DFT results

tetragonal FrSH (I4/m, tetragonal); r2SCAN+rVV10 shifted to the HSE06 gap; onset of direct absorption at 1 per μm 4.43 eV; theoretical onset above band gap 0.11 eV; onset of direct absorption at 10 per μm 4.91 eV; direct absorption at 589 nm 0.00 per μm; efficiency of an ideal solar cell 0.5 μm thick by direct absorption 0.0 %
chalcopyrite CdSnAs₂, As self-interstitial, in the growth that favours it most; r2SCAN+rVV10 with HSE06 band edges; formation energy with Fermi level at valence band top (charge +3) 2.41 eV; formation energy with Fermi level at valence band top (charge +2) 2.02 eV; formation energy with Fermi level at valence band top (charge +1) 1.89 eV; formation energy with Fermi level at valence band top (charge 0) 2.16 eV